{"formula": "N1 Ti1 W1", "sg": "Pmn2_1, no. 31", "xc": "DFT (PBE)", "calculated band gap [eV]": 0.00}
{"formula": "Na2CuFeO4", "sg": "C2/m", "xc": "r2SCAN+U", "calculated band gap [eV]": 0.83}
{"formula": "C1 Ta1 Ti1", "sg": "P3m1, no. 156", "case": "cell parameters taken from TiWC", "xc": "DFT (PBE)", "calculated band gap [eV]": 0.00}
{"formula": "Ba2 Ni1 O6 Re1", "sg": "Fm-3m, no. 225", "xc": "r2SCAN+U", "calculated band gap [eV]": 0.00}
{"formula": "Ge1 S1 Se1", "sg": "P3m1, no. 156", "case": "uniaxially strained by -1% along [0001]", "xc": "HSE06 hybrid DFT", "calculated band gap [eV]": 0.68}
{"formula": "Ce1 I6 Li2", "sg": "P-31m, no. 162", "xc": "HSE06 hybrid DFT", "calculated band gap [eV]": 1.81}
{"formula": "LiCu3SeS", "sg": "P21", "xc": "r2SCAN meta-GGA", "calculated band gap [eV]": 0.50}
{"formula": "w-boron nitride", "case": "(10-10) in-plane biaxial strain of +2%, no out-of-plane cell relaxation", "xc": "r2SCAN meta-GGA", "calculated band gap [eV]": 5.68, "experimental value": "unstrained BN (hexagonal, P63/mmc): band gap = 6.4 eV (approximate)"}
{"formula": "Be1 F6 Mg1 Rb2", "sg": "Fm-3m, no. 225", "xc": "r2SCAN0", "calculated band gap [eV]": 11.39}
{"formula": "zinc-blende AlP", "sg": "F-43m", "case": "-1.6% biaxial strain in the (110) plane", "xc": "GW (G₀W₀@LDA)", "calculated band gap [eV]": 2.16, "experimental value": "unstrained AlP (F-43m): band gap = 2.45 eV (300 K, indirect)"}
{"formula": "sodium nickel trifluoride", "sg": "Pm-3m, no. 221", "xc": "HSE06 hybrid DFT", "calculated band gap [eV]": 5.94}
{"formula": "Cl2 Ge1 O1", "sg": "Cmc2_1, no. 36", "xc": "HSE06 hybrid DFT", "calculated band gap [eV]": 5.68}
{"formula": "IrSbS", "sg": "Pca21", "xc": "HSE06 hybrid DFT", "calculated band gap [eV]": 1.76}
{"formula": "TiNbMo2", "sg": "Fm-3m", "xc": "DFT (PBEsol)", "calculated band gap [eV]": 0.00}
{"formula": "NbWAlC", "sg": "P63mc", "xc": "WC", "calculated band gap [eV]": 0.00}
{"formula": "Be2 Mg2 Se5 Zn1", "sg": "C2, no. 5", "xc": "r2SCANh", "calculated band gap [eV]": 3.92}
{"formula": "Tl3SbS3", "sg": "R3m", "xc": "r2SCAN+rVV10", "calculated band gap [eV]": 0.72, "experimental value": "band gap = 1.48 eV (direct)"}
{"formula": "trigonal tellurium", "case": "(0001) slab, film thickness 17.9 Å", "xc": "HSE06 hybrid DFT", "calculated band gap [eV]": 0.00, "experimental value": "bulk Te (P3121): band gap = 0.32 eV (298 K)"}
{"formula": "Br2 Cs3 I4 La1", "sg": "P-4, no. 81", "xc": "DD-r2SCANH with spin-orbit coupling", "calculated band gap [eV]": 5.52}
{"formula": "Pb1 S2 Sn1", "sg": "R-3m, no. 166", "xc": "DFT (PBE)", "calculated band gap [eV]": 0.00, "experimental value": "Pb1 S2 Sn1 (Pnma): optical gap = 1.05 eV"}
{"formula": "Sc2PCl2I", "case": "sheet, +3% biaxial strain in its plane", "xc": "HSEsol", "calculated band gap [eV]": 2.05}
{"formula": "alpha-aluminium trifluoride", "sg": "R-3c, no. 167", "xc": "GW (G₀W₀@PBEsol)", "calculated band gap [eV]": 12.24, "experimental value": "band gap = 11.0 eV (approximate value)"}
{"formula": "CsCl-type CsH", "sg": "Pm-3m", "xc": "r2SCAN meta-GGA", "calculated band gap [eV]": 3.18, "experimental value": "CsH (Fm-3m): band gap = 4.4 eV (at zero pressure)"}
{"formula": "zinc pyrosulfate", "sg": "P2_1, no. 4", "xc": "DD-RSH-CAM with spin-orbit coupling", "calculated band gap [eV]": 10.31}
{"formula": "yttrium(III) fluoride", "sg": "Pm-3m, no. 221", "case": "initial space group R32", "xc": "HSE06 hybrid DFT", "calculated band gap [eV]": 9.27}
{"formula": "Re3As7", "sg": "Im-3m", "xc": "r2SCAN meta-GGA", "calculated band gap [eV]": 0.00}
{"formula": "Ta2NiOsSe", "sg": "P4/nmm", "xc": "r2SCAN+rVV10", "calculated band gap [eV]": 0.00}
{"formula": "Cu3 Pa1 Se4", "sg": "P-43m, no. 215", "xc": "r2SCAN meta-GGA", "calculated band gap [eV]": 0.39}
{"formula": "Pb2MgF6", "sg": "R3", "xc": "HSE06 hybrid DFT", "calculated band gap [eV]": 5.83}
{"formula": "sodium hexafluorobismuthate", "sg": "Fm-3m, no. 225", "xc": "r2SCAN meta-GGA", "calculated band gap [eV]": 3.81}
{"formula": "calcium ferrite-type NaScTiO4", "xc": "r2SCAN meta-GGA", "calculated band gap [eV]": 2.95}
{"formula": "Ag1 Al3", "sg": "P4/mmm, no. 123", "xc": "DFT (PBE)", "calculated band gap [eV]": 0.00}